Simulation summary

When V2Ni13 [P-1] is calculated with r²SCAN, the formation energy relative to the convex hull is 26 meV/atom, the cohesive energy is 4.75 eV per atom, the D(EF) is 0.99 per eV per atom, the bare electronic specific heat coefficient γ is 35.1 mJ/(mol K²) and the crystallographic density Dx is 8.96 g/cc.
We ran r²SCAN on YSc2InC [No. 123] and found that its formation energy relative to the convex hull is 27 meV/atom, its cohesive energy is 5.18 eV per atom, its D(EF) is 0.08 per eV per atom, its bare electronic specific heat coefficient γ is 1.00 mJ/(mol K²) and its crystallographic density Dx is 4.96 g/cc.
When MnPd9In2 [No. 123] is calculated with r²SCAN, the formation energy relative to the convex hull is 22 meV/atom, the cohesive energy is 4.18 eV per atom, the D(EF) is 0.66 per eV per atom, the bare electronic specific heat coefficient γ is 18.6 mJ/(mol K²) and the crystallographic density Dx is 11.03 g/cc.
When LaNi2GeN [No. 63] is calculated with PBEsol+DMFT, the electronic specific heat coefficient is 6.200 mJ/(mol K²).
We ran PBEsol+DMFT on Y3CoAg2 [No. 123] and found that its electronic specific heat coefficient is 21.420 mJ/(mol K²).
We ran r²SCAN on amorphous Co74Fe11Y10B5 (remark: a learned potential made the glass) and found that its vibrational entropy at 300 K is 3.70 k_B per atom and its zero-point vibrational energy (ZPVE) is 36.4 meV/atom.
We ran r²SCAN on Sc5Co4Cu [No. 123] and found that its formation energy relative to the convex hull is 2 meV/atom, its cohesive energy is 4.59 eV per atom, its D(EF) is 0.43 per eV per atom, its bare electronic specific heat coefficient γ is 10.2 mJ/(mol K²) and its crystallographic density Dx is 5.50 g/cc.
When Sr2Pt4Al3Si [No. 115] is calculated with r²SCAN, the formation energy relative to the convex hull is 60 meV/atom, the cohesive energy is 5.20 eV per atom, the D(EF) is 0.46 per eV per atom, the bare electronic specific heat coefficient γ is 11.0 mJ/(mol K²), the crystallographic density Dx is 9.13 g/cc and the formation energy E_f calculated with spin–orbit coupling (SOC) is -1.005 eV per atom.
When LaNiAs2 [P4/nmm] (+2% biaxial strain in the (001) plane, other dimensions held) is calculated with PBEsol+DMFT, the electronic specific heat coefficient is 7.496 mJ/(mol K²).
When Hf20Ba12.3Al6.2O61.5 glass is calculated with r2SCAN+rVV10 (remark: a learned potential made the glass), the vibrational entropy at 300 K is 2.77 k_B per atom and the zero-point vibrational energy (ZPVE) is 63.4 meV/atom.
When chalcopyrite NaPN2 [No. 122] is calculated with GGA-PBEsol, the lowest zone-center optical phonon frequency (negative if imaginary) is 146.6 1/cm, the isotropically averaged linear thermal expansion coefficient (TEC) at 300 K is 7.010 ×10⁻⁶ K⁻¹, the Grüneisen constant γ at 300 K is 1.126, the heat capacity Cp at 300 K is 64.68 J/(mol K) and the S_298.15 is 57.68 J/(mol K).
When NbTeSe4 [C2/c] is calculated with r2SCAN+rVV10, the formation energy relative to the convex hull is 70 meV/atom, the cohesive energy is 3.82 eV per atom, the D(EF) is 0.39 per eV per atom, the bare electronic specific heat coefficient γ is 5.46 mJ/(mol K²), the crystallographic density Dx is 5.90 g/cc and the formation energy E_f calculated with spin–orbit coupling (SOC) is -0.473 eV per atom.